DFT results

At the SevenNet-0 (machine-learned potential) level, orthorhombic CoPtNi$_{2}$Si$_{4}$ (Amm2) (Amm2 ordering, 50% unlike pairs) (remark: doubtful: it relaxed to a cell whose proportions differ from the given one's by over 8%) shows a heat of formation of -0.4 eV atom⁻¹.
According to r²SCAN+rVV10 shifted to the HSE06 gap, monoclinic C$_{10}$H$_{9}$N$_{3}$O$_{2}$ (P2$_{1}$) has a direct-transition absorption onset at α = 1 × 10⁴ cm⁻¹ of 4.68 eV, a calculated onset–gap separation (E$_{onset}$ − E$_{gap}$) of 0.00 eV, a direct-transition absorption onset at α = 10 × 10⁴ cm⁻¹ of 4.76 eV, a direct contribution to the absorption coefficient at 589 nm of 0.00 per μm and a theoretical maximum power conversion efficiency of a 0.5 μm thick solar cell from direct absorption of 0.0 %.
At the r²SCAN + spin-orbit coupling level, holes in Sm2(CN2)3 (C2/m) shows a S at carrier concentration 1e+18 cm⁻³ and T = 900 K of 776 μV K⁻¹, a S at carrier concentration 1e+19 cm⁻³ and T = 900 K of 578 μV K⁻¹, a S at carrier concentration 1e+20 cm⁻³ and T = 900 K of 380 μV K⁻¹ and a S at carrier concentration 1e+21 cm⁻³ and T = 900 K of 188 μV K⁻¹.
At the DFT (r2SCAN) level, amorphous Fe60Ni21Zr19 (remark: a learned potential made the glass; this method failed its lab check) shows a phonon contribution to the thermal conductivity at room temperature of 0.80 W m⁻¹ K⁻¹.